DFT results

Task: estimate the r2SCAN result for Ag4Au3PdSc4 in Imm2.
Answer: cell volume (Z = 2) 437.0 Å³

Task: estimate the GFN1-xTB (tight binding) result for rocksalt TiC in Fm-3m.
Answer: cell volume (Z = 4) 78.38 Å³